First-principles data

| Compound | Symmetry | Case | Functional | Remark | Result |
|---|---|---|---|---|---|
| lithium hydride (100)/cadmium cyanamide (011̄2) heterojunction | - | - | r2SCAN+rVV10 with HSE06 band edges | - | valence band lineup (LiH measured from CdCN₂) -0.305 eV; conduction band lineup (LiH measured from CdCN₂) 0.0611 eV |
| ZnInCrSe₄ | Imma | at 600 K | r²SCAN | - | grain-interior phonon thermal conductivity parallel to a at 100 nm grain size 1.6 W/m-K; lattice thermal conductivity along the b axis within a single 100 nm grain 1.4 W/m-K; lattice thermal conductivity κ_L of an individual 100 nm crystallite along the c axis 1.4 W/m-K |
| In₅SbTe₉ | P31m | - | r2SCAN+D3(BJ) | - | formation enthalpy -0.34 eV per atom |
| Ag₂In₂Te₃Se | C2 | - | HSE06+SOC | - | 600 K thermoelectric power (TEP) without doping -469 uV/K; 900 K thermoelectric power (TEP) without doping -311 uV/K |
| SrLaY₂S₄ | P2/m | - | r²SCAN | - | resistivity–mean free path product along the worst axis 18.3 ×10⁻¹⁶ Ω m² |
| PdRhF₆ | R3̄ | - | r²SCAN | - | slope of E_g versus pressure 16.2 meV/GPa; calculated band gap volume deformation potential -0.85 eV; calculated rate of change of the minimum vertical gap with the natural logarithm of volume -0.89 eV; volume scaling exponent of the magnetic moment 1.18; B 52.4 GPa |
| RbAgAuCl₆ | P1 | - | r2SCAN+rVV10 | - | formation enthalpy -0.90 eV per atom |
| Tl₅AsSe₄Br₂ | Amm2 | - | r2SCAN+rVV10 | - | formation enthalpy -0.50 eV per atom |
| Sr₃Mg₃Ga₈ | C2/m | neutral Mg_{Sr} defect (site 1 of 2), 28-atom cell, from the pure elements | rSCAN | doubtful: it includes the strain energy of another functional's geometry | E_form 2.04 eV |
| 4H-carborundum | P6₃mc | complex of boron on the silicon site and vanadium on the silicon site | HSE06 | - | pair binding energy (B_{Si}[1-] + V_{Si}[1+] -> (B_{Si}–V_{Si})[0], energy cost of separating the pair) 0.57 eV; pair binding energy (B_{Si}[1-] + V_{Si}[0] -> (B_{Si}–V_{Si})[1-], energy cost of separating the pair) 0.12 eV; pair binding energy (B_{Si}[1-] + V_{Si}[1-] -> (B_{Si}–V_{Si})[2-], energy cost of separating the pair) -0.39 eV |
| CsSnON | Pbca | - | r²SCAN | - | density ρ 5.55 g/cm3; decomposition energy ΔE_d (compound minus competing phases) 225 meV per atom; cohesive energy per atom 3.64 eV per atom |
| CV₂ | P3̄m1 | Au_{V} defect, 1 in 18 | vdW-DF-cx | doubtful: it includes the strain energy of another functional's geometry | substitutional energy 3.02 eV |